crystal & symmetry & functional & result \\
\hline
TlCoPt3O8 & No. 166 & r2SCAN+rVV10 & volume of the unit cell (hexagonal axes) 604.9 Å³; number of atoms in the cell 39; volume per atom 15.51 Å³ \\
In2AlAs3 & No. 139 & DFT-r2SCAN & volume of the unit cell (Z = 2) 257.8 Å³ \\
SrLa3Pd4As4 & No. 12 & DFT-r2SCAN & volume of the unit cell 544.8 Å³; number of formula units Z 2; volume per atom 22.70 Å³ \\
V4Co5Sb5 & I-4 & PET-OMat-S (machine-learned potential) & volume of the unit cell (28 atoms) 477.6 Å³ \\
LiO & No. 12 & SCAN & volume of the unit cell (8 atoms) 69.88 Å³ \\
NiZnAs & No. 216 & mBEEF & volume of the unit cell (Z = 4) 172.7 Å³; volume per atom 14.39 Å³ \\
KSnP & No. 186 & r2SCAN+rVV10 & volume of the unit cell 174.2 Å³; number of atoms in the cell 6 \\
ScSbTe & No. 139 & PET-OMAD-S (machine-learned potential) & volume of the unit cell 296.6 Å³; number of formula units Z 4; volume per atom 24.72 Å³ \\
SrPbZr2O6 & No. 25 & MACE-MPA-0 (machine-learned potential) & volume of the unit cell (10 atoms) 150.6 Å³ \\
Ca2Mg2Pd15 & No. 166 & DFT-r2SCAN & volume of the unit cell (hexagonal axes) 975.3 Å³; number of formula units Z 3; volume per atom 17.11 Å³ \\
Ag2CoSn & No. 129 & DFT-PBEsol & volume of the unit cell (8 atoms) 127.8 Å³ \\
Cd6S3Te2Se & No. 157 & DFT-PBE & volume of the unit cell (12 atoms) 358.1 Å³ \\
MgBe3O4 & Pmn21 & DFT-r2SCAN & volume of the unit cell 126.6 Å³; number of formula units Z 2; volume per atom 7.910 Å³ \\
Hf3ZrSe2S2Te4 & Cm & PBE+D3(BJ) & volume of the unit cell 627.5 Å³; number of formula units Z 2 \\
Ta3SbO10 & No. 25 & PET-OMAD-S (machine-learned potential) & volume of the unit cell (14 atoms) 193.2 Å³ \\
RbNaSrCl4 & No. 11 & r2SCAN+rVV10 & volume of the unit cell 426.4 Å³; number of formula units Z 2 \\
AgInTe2 & I-42d & DFT-PBEsol & volume of the unit cell 528.1 Å³; number of atoms in the cell 16 \\
MoZrNbN2 & No. 160 & DFT-PBEsol & volume of the unit cell (hexagonal axes) 184.9 Å³; number of atoms in the cell 15; volume per atom 12.33 Å³ \\
Ti4Si3O & Cmmm & HSE12s & volume of the unit cell 236.6 Å³; number of formula units Z 2 \\
LiInSn5 & No. 119 & DFT-r2SCAN & volume of the unit cell (14 atoms) 436.8 Å³ \\
Pt5Cu3 & No. 65 & MACE-MPA-0 (machine-learned potential) & volume of the unit cell (16 atoms) 229.1 Å³ \\
CsHg2Br4 & No. 1 & r2SCAN+rVV10 & volume of the unit cell 514.2 Å³; number of formula units Z 2 \\
HgZn4S3Se2 & No. 119 & DFT-r2SCAN & volume of the unit cell 439.0 Å³; number of formula units Z 2; volume per atom 21.95 Å³ \\
Cu2In2SSe3 & No. 5 & DFT-PBE & volume of the unit cell 391.7 Å³; number of formula units Z 2 \\
HfRu2P2 & I4/mmm & DFT (LDA) & volume of the unit cell 140.3 Å³; number of formula units Z 2 \\
CdZn3S4 & R3m & DFT-PBE & volume of the unit cell (hexagonal axes, 24 atoms) 518.6 Å³ \\
MgSbS & No. 31 & DFT-r2SCAN & volume of the unit cell (Z = 2) 139.0 Å³; volume per atom 23.17 Å³ \\
Ag2PbZnS4 & No. 82 & r2SCAN+rVV10 & volume of the unit cell (16 atoms) 373.4 Å³ \\
PrNi2Ge2 & No. 129 & DFT-PBE & volume of the unit cell (Z = 2) 170.7 Å³ \\
KMn2(PO4)3 & No. 198 & r2SCAN+U & volume of the unit cell 876.2 Å³; number of atoms in the cell 72 \\
ScAlO3 & No. 140 & DFT-PBE & volume of the unit cell (20 atoms) 191.1 Å³; volume per atom 9.557 Å³ \\
Pt2CuAl & P4/mmm & DFT-HSE06 & volume of the unit cell 55.09 Å³; number of formula units Z 1 \\